Q: What does r2SCAN give for Ca₅Mg₂ (space group R3̄m)?
A: The imaginary dielectric function ε2 (interband only) at 3 eV is 3.2 and the imaginary dielectric function ε2 (interband only) at 5 eV is 2.8.

Task: estimate the r2SCAN result for B2 silver fluoride.
Answer: imaginary dielectric function ε2 (interband only) at 0.5 eV 0.00, imaginary dielectric function ε2 (interband only) at 0.75 eV 0.01, imaginary dielectric function ε2 (interband only) at 1 eV 0.38, imaginary dielectric function ε2 (interband only) at 1.25 eV 0.83, imaginary dielectric function ε2 (interband only) at 1.5 eV 1.1 and imaginary dielectric function ε2 (interband only) at 2 eV 1.4

Q: What does r2SCAN give for Y₂Ag₂Sn₃ (space group Cmcm)?
A: The imaginary dielectric function ε2 (interband only) at 3 eV is 17 and the imaginary dielectric function ε2 (interband only) at 5 eV is 6.8.

Q: What does r2SCAN give for MoCrIr₆ (space group P4/mmm)?
A: The imaginary dielectric function ε2 (interband only) at 3 eV is 31 and the imaginary dielectric function ε2 (interband only) at 5 eV is 8.8.

Task: estimate the r2SCAN result for Zr₆RuBi₂ (space group P6̄2m).
Answer: imaginary dielectric function ε2 (interband only) at 3 eV 15 and imaginary dielectric function ε2 (interband only) at 5 eV 11

Task: estimate the r2SCAN result for Mg₈Pd₂Pt (space group Immm).
Answer: imaginary dielectric function ε2 (interband only) at 0.5 eV 107, imaginary dielectric function ε2 (interband only) at 0.75 eV 75, imaginary dielectric function ε2 (interband only) at 1 eV 42, imaginary dielectric function ε2 (interband only) at 1.25 eV 27, imaginary dielectric function ε2 (interband only) at 1.5 eV 16 and imaginary dielectric function ε2 (interband only) at 2 eV 6.9

Task: estimate the r2SCAN result for SnTaS₂ (space group P6̄m2).
Answer: imaginary dielectric function ε2 (interband only) at 3 eV 8.6 and imaginary dielectric function ε2 (interband only) at 5 eV 9.1

Task: estimate the r2SCAN result for SrAgTe₂S₄ (space group I4̄2m).
Answer: imaginary dielectric function ε2 (interband only) at 0.5 eV 44, imaginary dielectric function ε2 (interband only) at 0.75 eV 40, imaginary dielectric function ε2 (interband only) at 1 eV 48, imaginary dielectric function ε2 (interband only) at 1.25 eV 29, imaginary dielectric function ε2 (interband only) at 1.5 eV 17 and imaginary dielectric function ε2 (interband only) at 2 eV 9.8

Q: What does r2SCAN give for HfPd2Au2 (space group C2/m)?
A: The imaginary dielectric function ε2 (interband only) at 0.5 eV is 53, the imaginary dielectric function ε2 (interband only) at 0.75 eV is 35, the imaginary dielectric function ε2 (interband only) at 1 eV is 21, the imaginary dielectric function ε2 (interband only) at 1.25 eV is 16, the imaginary dielectric function ε2 (interband only) at 1.5 eV is 15 and the imaginary dielectric function ε2 (interband only) at 2 eV is 20.

Q: What does r2SCAN give for SrMg₃Sn₂ (space group C2/m)?
A: The imaginary dielectric function ε2 (interband only) at 3 eV is 19 and the imaginary dielectric function ε2 (interband only) at 5 eV is 3.6.

Q: What does r2SCAN give for NdIr₃B₂ (space group P6/mmm)?
A: The imaginary dielectric function ε2 (interband only) at 0.5 eV is 41, the imaginary dielectric function ε2 (interband only) at 0.75 eV is 39, the imaginary dielectric function ε2 (interband only) at 1 eV is 23, the imaginary dielectric function ε2 (interband only) at 1.25 eV is 17, the imaginary dielectric function ε2 (interband only) at 1.5 eV is 21 and the imaginary dielectric function ε2 (interband only) at 2 eV is 26.

Task: estimate the r2SCAN result for CaMgZn2Al (space group I-4m2).
Answer: imaginary dielectric function ε2 (interband only) at 0.5 eV 31, imaginary dielectric function ε2 (interband only) at 0.75 eV 25, imaginary dielectric function ε2 (interband only) at 1 eV 19, imaginary dielectric function ε2 (interband only) at 1.25 eV 16, imaginary dielectric function ε2 (interband only) at 1.5 eV 20 and imaginary dielectric function ε2 (interband only) at 2 eV 21